Ba8Sr2Au (#12) / r2SCAN / unit cell volume 1332 Å³ / number of formula units Z 2
WMoGe2Si2 (#1) / AM05 / volume of the conventional unit cell 84.05 Å³ / number of formula units Z 1